First-principles data

According to HSE06+SOC, conduction electrons in SrSi(AsO4)2 [C2/m, no. 12] has a highest power factor over relaxation time (300 K) of 2.8 ×10¹⁰ W/(m K² s), a highest power factor over relaxation time (600 K) of 7.8 ×10¹⁰ W/(m K² s) and a highest power factor over relaxation time (900 K) of 14 ×10¹⁰ W/(m K² s). According to r2SCAN+rVV10, Pnnm Pd2B(110) on R3m InSe(0001) (remark: this method failed a lab check: work of separation) has a work of separation of 0.77 J/m². At the LDA level, Y2Pt5P2 [P4/mmm, no. 123] (remark: doubtful) shows a density of states within about 0.2 eV of the Fermi level of 0.339 states/eV per atom. According to r²SCAN, Ca3Lu4O9 [R3, no. 146] (remark: signs depend on the cell's orientation) has a piezoelectric strain coefficient (d11) of -1.6 pC/N, a piezoelectric strain coefficient (d14) of 1.0 pC/N, a piezoelectric strain coefficient (d15) of 9.7 pC/N, a piezoelectric strain coefficient (d22) of 0.6 pC/N, a piezoelectric strain coefficient (d31) of 1.1 pC/N and a piezoelectric strain coefficient (d33) of -1.7 pC/N. At the r²SCAN level, TiIr2Pd [P4/mmm, no. 123] shows a unscreened plasma energy of free electrons of 5.45 eV, a least unscreened plasma energy over polarisations of 4.81 eV, a lowest plasmon of 11.90 eV, a sunlight absorbed by an opaque piece of 36 %, a daylight through a 10 nm film of 7 % and a width of hyperbolic range of 0.00 eV. According to r²SCAN, NbAlB [Cmcm] has an interband ε2 (3 eV) of 22 and an interband ε2 (5 eV) of 15. According to HSE06, an Ag substitutional on Si (site 2 of 5) in 15R-SiC [R3m, no. 160] (1 of 20 replaced) (remark: doubtful) has a net spin moment of the cell of 0.500 μB and a largest spin moment on one atom of 0.128 μB. According to r²SCAN, sanbornite (BaSi2O5) has a bulk modulus of 58 GPa. At the r²SCAN level, Y4PdS2 [Cmcm] shows an electrons per atom (filled shells, Y 4d) of 2.0, a band centre from the Fermi level (filled shells, Y 4d) of -2.43 eV, an electrons per atom (filled shells, Pd 4d) of 9.2, a band centre from the Fermi level (filled shells, Pd 4d) of -3.28 eV, an electrons per atom (filled shells, S 3p) of 4.6 and a band centre from the Fermi level (filled shells, S 3p) of -5.17 eV. According to r2SCAN+rVV10, Ti(H2PO4)(PO4) [P21/c] has a shear modulus of 31.7 GPa, a Young's modulus of 76.7 GPa, a Poisson ratio of 0.21, a density of 2.67 g/cm³, a hydrostatic bulk modulus of 39.9 GPa and a universal anisotropy index of 2.1. As measured, Ti(H2PO4)(PO4) (γ) has a density of 2.6 g/cm³. At the r²SCAN level, Zr2Co2Al [P4/mbm, no. 127] shows a volume of 16 Å³/atom. According to rVV10, C5H5BrClN [Pca2_1, no. 29] (at 0.5 GPa) (remark: doubtful) has a hole mass (harmonic mean over directions) of 3.857 m_e. According to r²SCAN, ordered Ga0.2Al0.8P0.2As0.8 [R3m, no. 160] (+3.38% shear, axes [1-100] and [11-20]) has a mean electron mass of 0.35 m_e. According to r²SCAN, austenitic Ni2FeGa (111) (terminated by half a layer of Ga, with Ni beneath) has an outer atoms move out from slab middle (Ga) of -0.15 Å. At the r²SCAN level, ordered Cd0.5Zn0.5O [Pna2_1, no. 33] shows a highest mode slope of 6.2 cm-1/GPa, a highest mode Gruneisen parameter of 1.48, a least Gruneisen parameter of modes from 50 cm-1 of -3.0 and a bulk modulus of 127 GPa. At the r2SCAN+rVV10 with HSE06 band edges level, LaN(100) with a Ta2N(0001) overlayer (remark: this method failed a lab check: a barrier's change between two metals on one substrate) shows an electron barrier of -0.64 eV and a hole barrier of 1.28 eV. At the r2SCAN+rVV10 level, ordered Ba0.5Sr0.5As [P-62m, no. 189] shows an electron density of states mass of 0.39 m_e, an effective density of conduction states at 300 K of 6.1e+18 per cm³, a distance to the next conduction band of 0.51 eV, a hole mass of 0.88 m_e, a hole density of states mass of 1.4 m_e and an effective density of valence states at 300 K of 4.2e+19 per cm³. According to r²SCAN, NdAuGe [P6_3mc, no. 186] has a field gradient Vzz (Ge) of -1.71 ×10²¹ V/m², a field gradient's asymmetry (Ge) of 0.00, a quadrupole coupling size (Ge) of 8.09 MHz and a highest NQR line (Ge) of 1.35 MHz. According to HSE06, a N substitutional on O next to a Ta substitutional on Zr in monoclinic ZrO2 (remark: N_O–Ta_Zr(+6) may not be converged) has a transition level above valence band (+6/+5) of 0.46 eV and a transition level below conduction band (+6/+5) of 4.75 eV. At the OFR2 level, V2GeC [P63/mmc] shows a bulk modulus of 198 GPa. Experimentally, it has a bulk modulus of 165 GPa (MAX phase). At the r²SCAN level, Mg5Ag4In [P4/mmm, no. 123] shows an interband ε2 (3 eV) of 4.4 and an interband ε2 (5 eV) of 2.0. At the r²SCAN level, Gd2W2O9 [P21/c] shows an electron mass (at 2° from c) of 2.2 m_e, an electron mass (at 2° from the normal to the bc plane) of 6.9 m_e and an electron mass (along b) of 31 m_e. According to r²SCAN, Cs2LiVO4 [Cmc2_1, no. 36] (300 K) has a median speed (heat carriers along the best direction) of 1.6 km/s and a median lifetime (heat carriers along the best direction) of 5.5 ps. According to r2SCAN+rVV10, Rb3SbSe3 [P213] has an elastic constant (C11) of 26.4 GPa, an elastic constant (C12) of 8.9 GPa and an elastic constant (C44) of 7.1 GPa.